Computed values

We ran DFT-PBEsol on elpasolite CLLC (window: 100 400) and found that its wavenumber of the most intense Raman band in the 100–400 cm⁻¹ region is 113 cm^-1, its scattering efficiency S of the strongest band at Raman shifts from 100 to 400 cm⁻¹ is 212.6 10⁻⁹ per cm and steradian, its combined scattering efficiency of all Raman peaks from 100 to 400 cm⁻¹ (longitudinal optical phonons omitted) is 291.9 10⁻⁹ per cm and steradian, its area fraction of the most intense Raman band in the 100–400 cm⁻¹ range among all bands above 50 cm⁻¹ (excluding longitudinal modes) is 73 % and its ω_max(Γ) without LO-TO splitting is 275 cm^-1.